| formula | symmetry | method | r2SCAN+SOC band gap [eV] |
|---|---|---|---|
| BaP2TeO8 | C2/m | r²SCAN + SOC | 3.30 |
| AcNpO4(OH)2 | #2 | r²SCAN + SOC | 1.15 |
| RbPbNbO4 | #11 | r²SCAN + SOC | 3.81 |
| Rb3OCl | #62 | r²SCAN + SOC | 1.92 |
| CaTi5O11 | #62 | r²SCAN + SOC | 3.02 |
| TlScCl4 | P2/c | r²SCAN + SOC | 3.56 |